DFT results

C13H17ClN4O (P-1) was studied in r2SCAN+rVV10, where its E_above_hull equals 174 meV/atom, its cohesive energy E_c equals 4.71 eV/atom and its calculated density equals 1.35 g/cm^3.